* monoclinic Sr3Si2As4 in No. 15: PET-OMat-S+D3(BJ) (machine-learned potential) volume of the conventional unit cell 949.5 Å³, number of formula units Z 4
* InPdF3 in Pm-3m: GGA-PBEsol volume of the conventional unit cell 76.69 Å³, number of atoms in the cell 5
* Rb2TeBrCl3I2 in Cm: GGA-PBEsol volume of the conventional unit cell 633.7 Å³, number of formula units Z 2
* VWNF5 in P4cc: r2SCAN+rVV10 volume of the conventional unit cell (Z = 2) 234.7 Å³
* cubic TaRu2Ag in No. 225: GGA-PBE volume of the conventional unit cell 250.7 Å³, number of formula units Z 4
* triclinic Mg3Fe4V6O24 in No. 2: r2SCAN+U volume of the conventional unit cell 461.4 Å³, number of atoms in the cell 37
* orthorhombic K3Sc(BO3)2 in No. 58: r2SCAN0 volume of the conventional unit cell (Z = 2) 318.5 Å³
* trigonal Zr3SSe5 in No. 156: rVV10 volume of the conventional unit cell 229.8 Å³, number of formula units Z 1, volume per atom 25.54 Å³
* TiPtNiCd in I-4m2: SevenNet-0 (machine-learned potential) (remark: doubtful: it relaxed to a cell whose proportions differ from the given one's by over 8%) volume of the conventional unit cell (Z = 2) 124.6 Å³, volume per atom 15.58 Å³
* orthorhombic RbPSSe2 in No. 71: r²SCAN volume of the conventional unit cell 618.9 Å³, number of atoms in the cell 20
* trigonal LiLuSTe in No. 156: r²SCAN volume of the conventional unit cell 102.2 Å³, number of formula units Z 1, volume per atom 25.56 Å³
* monoclinic CdHgS2 in No. 11: r2SCAN+rVV10 volume of the conventional unit cell 194.9 Å³, number of formula units Z 2
* triclinic Cs7(CN)Br6 in No. 1: r²SCAN volume of the conventional unit cell (15 atoms) 563.2 Å³, volume per atom 37.55 Å³
* tetragonal CaPbHfTiO6 in No. 82: MACE-MPA-0 (machine-learned potential) volume of the conventional unit cell (20 atoms) 256.9 Å³
* hexagonal YMgCu4 in No. 186: r²SCAN volume of the conventional unit cell 184.1 Å³, number of formula units Z 2
* hexagonal Mg2RuGa in No. 194: MACE-MPA-0 (machine-learned potential) volume of the conventional unit cell (8 atoms) 144.7 Å³
* hexagonal Cr4GaC2S in No. 187: r²SCAN volume of the conventional unit cell 94.08 Å³, number of atoms in the cell 8, volume per atom 11.76 Å³
* Li2MgGeTe4 in I-4: HSEsol volume of the conventional unit cell 487.5 Å³, number of formula units Z 2
* monoclinic Ti2NbCo4Al5 in No. 6: GGA-PBEsol volume of the conventional unit cell (Z = 1) 160.7 Å³
* cubic Ti2MnOs in No. 225: GGA-PBE volume of the conventional unit cell (Z = 4) 226.0 Å³
* trigonal KBiNiBr6 in No. 149: r2SCAN+U+rVV10 volume of the conventional unit cell 296.3 Å³, number of formula units Z 1, volume per atom 32.92 Å³
* monoclinic Ta2Ru2PtCo3 in No. 12: OFR2 volume of the conventional unit cell 212.6 Å³, number of atoms in the cell 16, volume per atom 13.29 Å³
* rock-salt USb: optB86b-vdW volume of the conventional unit cell 231.4 Å³, number of formula units Z 4, volume per atom 28.93 Å³
* orthorhombic Ca2Zn4AlSi3 in No. 21: r²SCAN volume of the conventional unit cell 359.9 Å³, number of formula units Z 2